Calculated properties

compound; space group; system; theory; result
tetragonal Cu2HfSi2; I4/mmm; -; PET-MAD-S 1.6 (machine-learned potential); lowest q = 0 optical phonon frequency ν_opt (minus sign if imaginary) 133.7 1/cm
orthorhombic WVBC; Pmn21; superlattice with a 1 + 1 repeat; GGA-PBEsol; density of states within about 0.4 eV of the Fermi energy 0.352 states/eV per atom
monoclinic C13H12BrF3O2; P21; -; r2SCAN+rVV10; "n-type DOS effective mass 8.5 m0; conduction band effective density of states N_c at 300 K 6.2e+20 cm^-3; spacing of the two lowest CBs 0.00 eV; effective mass of a hole (m*_h) 19 m0; hole DOS effective mass 13 m0; valence band effective density of states N_v at 300 K 1.1e+21 cm^-3"
trigonal Bi2Na2RbFr3; P3m1; -; r2SCAN+rVV10; "ΔE_hull 8 meV/atom; ρ_calc 5.32 g/cm³; DFT+SOC formation energy -0.483 eV per atom"